Computed values

Q: What does r²SCAN give for CaIn2F8 (C2/m, No. 12)?
A: The volume of the unit cell (22 atoms) is 319.0 Å³ and the volume per atom is 14.50 Å³.

Q: What does BEEF-vdW give for TaNbWC3 (Fmm2, No. 42)?
A: The volume of the unit cell is 263.9 Å³, the number of atoms in the cell is 24 and the volume per atom is 10.99 Å³.

Task: estimate the GFN1-xTB (tight binding) result for InN (P-6m2).
Answer: volume of the unit cell 30.55 Å³, number of formula units Z 1 and volume per atom 15.28 Å³

Task: estimate the r2SCAN+D3(BJ)-ATM result for Cs2MoF5 (P4/mmm) (remark: not the ground state).
Answer: volume of the unit cell 181.0 Å³ and number of atoms in the cell 8